Simulation summary

rhombohedral Mg3In2 (R-3m) by GGA-PBE => cell volume V (hexagonal axes) 364.5 Å³, number of formula units Z 3
rhombohedral BiFeO3 by GGA-PBE => unit-cell volume (hexagonal axes) 385.0 Å³, number of atoms in the cell 30, volume per atom 12.83 Å³
monoclinic Co3Ir3Cu2Al6 (Pm) by MACE-MPA-0 (machine-learned potential) => conventional cell volume 189.9 Å³, number of formula units Z 1
Sc4SiGe3 (Cm) by r²SCAN => unit cell volume 300.8 Å³, number of atoms in the cell 16